{"compound": "Co₄TaTi₅", "space_group": "P4/mmm, No. 123", "method": "DFT-r2SCAN", "volumetric mass density [g/cc]": 7.68, "E_hull (compound itself excluded from the hull) [meV/atom]": 17, "cohesive energy E_c [eV atom⁻¹]": 5.34, "Fermi-level density of states [per eV per atom]": 0.68}
{"compound": "Br₁₂OsSrY₆", "space_group": "R-3, No. 148", "method": "r2SCAN+rVV10", "Y magnetic moment [Bohr magnetons]": 0.10, "Os magnetic moment [Bohr magnetons]": -0.10}
{"compound": "H₇Na₅O₁₈Se₄", "space_group": "P-1, No. 2", "method": "DFT-r2SCAN", "r2SCAN E_g w/o SOC [eV]": 4.40}
{"compound": "Ba₂Bi₂Mg", "space_group": "Cmc2₁, No. 36", "system": "O atom occupying a Bi lattice site, site 4a at 0 0.17 0.73", "method": "r2SCAN+rVV10 with HSE06 band edges", "trap level E_t − E_v (+/0) [eV]": 0.45, "trap depth E_c − E_t (+/0) [eV]": 0.50}
{"compound": "CuNaSTe₂Zr", "space_group": "C2/m, No. 12", "method": "DFT-r2SCAN", "computed band gap [eV]": 0.00}
{"compound": "tungsten digermanide", "space_group": "Pnma, No. 62", "system": "at 300 K", "method": "DFT-r2SCAN", "frequency below which phonons contribute 50% of κ_L [cm⁻¹]": 89, "frequency below which phonons contribute 90% of κ_L [cm⁻¹]": 167}
{"compound": "InN₃Sc₂", "space_group": "I4/mmm, No. 139", "system": "+2.25% biaxial strain in the (001) plane", "method": "DFT-r2SCAN", "E_strained − E_unstrained [meV/atom]": 12.78, "half-trace of the in-plane stress tensor (compression negative) [GPa]": 7.512}
{"compound": "InNi₁₀Sn₅", "space_group": "Immm, No. 71", "method": "DFT-r2SCAN", "remark": "doubtful: the cell and its end members may not have kept one structure", "mixing energy relative to Ni₅In₃ and Ni₅Sn₃ in the Cmmm structure [meV/atom]": -3.012}
{"compound": "BiMg₄Pd₅", "space_group": "P4/mmm, No. 123", "method": "DFT-r2SCAN", "width of the hyperbolic region [eV]": 0.00, "average imaginary part of the interband relative permittivity (800–2500 nm)": 31}
{"compound": "Na2LiBe2H7", "space_group": "P-421m", "method": "DFT-HSE06", "computed band gap [eV]": 5.94}
{"compound": "Ti3Al5", "space_group": "P4/mmm", "method": "DFT-r2SCAN", "formation energy from the elements [eV atom⁻¹]": -0.43}
{"compound": "KNaTe", "space_group": "Pnma, No. 62", "system": "vacancy on the K sublattice", "method": "r2SCAN+rVV10 with HSE06 band edges", "remark": "further charges may be stable", "trap level E_t − E_v (0/-) [eV]": 0.68, "trap depth E_c − E_t (0/-) [eV]": 2.22}
{"compound": "Zn8SnGe7Te8O48", "space_group": "P312", "method": "r2SCANh", "computed band gap [eV]": 3.71}
{"compound": "Ce₃Cs₃S₈Sn", "space_group": "R-3m, No. 166", "method": "r2SCAN+rVV10", "unscreened plasma frequency [eV]": 1.18, "r.m.s. Fermi speed [×10⁵ m/s]": 1.23, "ρ_0λ product [×10⁻¹⁶ Ω m²]": 126, "min. plasma freq. [eV]": 0.22, "plasma frequency along the direction where it is highest [eV]": 1.43, "best-axis ρλ [×10⁻¹⁶ Ω m²]": 85.1}
{"compound": "YIr2B2C", "space_group": "I4/mmm", "method": "DFT-r2SCAN", "elastic shear modulus [GPa]": 70.9, "elastic modulus [GPa]": 194, "Poisson coefficient": 0.37, "volumetric mass density [g/cc]": 11.2, "incompressibility K [GPa]": 242, "Ranganathan–Ostoja-Starzewski anisotropy index": 1.7}
{"compound": "schafarzikite-type NiO₄Sb₂", "system": "at 600 K", "method": "r2SCAN+U", "frequency below which phonons contribute 50% of κ_L [cm⁻¹]": 47, "frequency below which phonons contribute 90% of κ_L [cm⁻¹]": 286}
{"compound": "Sc2CoZn16", "space_group": "R3m", "method": "DFT-r2SCAN", "largest sphere-integrated spin magnetic moment [Bohr magnetons]": 1.67}
{"compound": "Cu₄Rh", "space_group": "I4/mmm, No. 139", "method": "DFT-PBEsol", "cell volume per atom [Å3/atom]": 11.9}
{"compound": "Cu₂Si", "space_group": "P-62m, No. 189", "system": "neutral vacancy on the Cu sublattice (12-fold site), 27-atom cell", "method": "OFR2", "average DOS within approximately ±0.4 eV of the Fermi level [states/eV per atom]": 0.269}
{"compound": "MgN₃PZn", "space_group": "Cm, No. 8", "system": "1 + 1 superlattice", "method": "PET-OMat-S (machine-learned potential)", "K_0 [GPa]": 158}
{"compound": "SrPt5Ga2", "space_group": "Immm", "method": "DFT-r2SCAN", "DOS(E_F) (with SOC) [per eV per atom]": 0.32}
{"compound": "SnNb2O7", "space_group": "Cm", "method": "r2SCAN+rVV10", "computed band gap [eV]": 2.62}
{"compound": "Mn2CuSb3", "space_group": "P-4m2", "method": "DFT-r2SCAN", "width of the hyperbolic region [eV]": 0.00, "average imaginary part of the interband relative permittivity (800–2500 nm)": 50}
{"compound": "Ga₅Ru₄Ti(01-12) surface", "space_group": "P-3m1, No. 164", "method": "DFT-r2SCAN", "work function [eV]": 4.53}
{"compound": "Co₄FeMn₅", "space_group": "P4/mmm, No. 123", "method": "DFT-r2SCAN", "wavelength of the reflectance dip [nm]": 600, "reflectivity at the dip wavelength [%]": 47}
{"compound": "AgI4", "space_group": "P1", "method": "r2SCAN+rVV10", "m_e* [m_e]": 0.71}
{"compound": "Ga2S2Te", "space_group": "I41md", "system": "Be substituting for Ga, 1 in 16", "method": "DFT-r2SCAN", "net μ_spin per cell [Bohr magnetons]": 1, "largest atomic spin magnetic moment [Bohr magnetons]": 0.376}
{"compound": "lanthanum zinc pentaborate", "space_group": "P2₁/c, No. 14", "method": "DFT-r2SCAN", "linear pressure coefficient of E_g [meV/GPa]": 48.9, "computed V(dE_g/dV) [eV]": -7.73, "incompressibility K [GPa]": 158}
{"compound": "AgNbO₃–SrSnO₃ heterointerface grown on Ba₀.₅Pb₀.₅TiO₃(001)", "method": "a dielectric-dependent hybrid with spin–orbit coupling", "ΔE_v (AgNbO₃ relative to SrSnO₃) [eV]": 1.37, "computed band gap of AgNbO₃ [eV]": 2.27, "computed band gap of SrSnO₃ [eV]": 4.49}
{"compound": "ML SnS in contact with TaC(100)", "method": "r2SCAN+rVV10", "remark": "the sheet didn't stay whole", "work of adhesion W_adh for rigid separation [J m⁻²]": 0.833, "interlayer distance [angstrom]": 2.88, "contact work function [eV]": 3.67, "vacuum level (VL) shift due to the added sheet [eV]": -0.0317}
{"compound": "a-Si₀.₆₉Zr₀.₂₄B₀.₀₇O₁.₉₆₅", "method": "r2SCAN+rVV10", "remark": "a learned potential made the glass; the cells have voids", "Cahill-Pohl lower limit to the thermal conductivity at 300 K [W/(m·K)]": 0.92, "high-temperature amorphous limit of thermal conductivity (Cahill–Pohl) [W/(m·K)]": 1.0, "longitudinal wave velocity [km/s]": 5.01, "shear sound velocity [km/s]": 3.01}
{"compound": "NbI3", "space_group": "C2/m", "method": "r2SCAN+rVV10", "closest Nb–I contact distance [angstrom]": 2.82}